Calculated properties

* Cu2IrO3 (C2/m), compare: mixture: PBE band gap in PBE 0.00 eV